Calculated properties

r2SCAN+U+rVV10 gives CsCuMn₂Cl₈ in P3̄ a magnetic moment of 8.00 μB/formula unit.

DFT-r2SCAN predicts that LuAlO3 in P63cm has a magnetic moment of 0.00 μB/formula unit.

DFT-r2SCAN gives W5Pt3 in Cmmm a magnetic moment of 0.00 μB/formula unit.

DFT-PBEsol gives ReRh2Pt in P4mm a magnetic moment of 0.00 μB/formula unit.

DFT-r2SCAN predicts that Nb3Mo in Pm-3m has a magnetic moment of 0.00 μB/formula unit.

DFT (LDA) gives MnFe2Ge in F-43m a magnetic moment of 2.91 μB/formula unit.

r2SCAN+U+rVV10 predicts that Ti6CBr12 in P-1 has a magnetic moment of 0.00 μB/formula unit.

DFT-r2SCAN gives Ba₂AlNbO₆ in Fm3̄m a magnetic moment of 0.00 μB/formula unit.

r2SCAN+U gives MnNpTiO6 in P-31c a magnetic moment of 6.00 μB/formula unit.

PBE+U gives NaLi2FeO3 in P42/mnm a magnetic moment of 0.00 μB/formula unit.

DFT-r2SCAN gives KCoZrS₃ in P2₁/m a magnetic moment of 0.00 μB/formula unit.

r2SCAN+U predicts that MoO(PO₄) in Fdd2 has a magnetic moment of 0.00 μB/formula unit.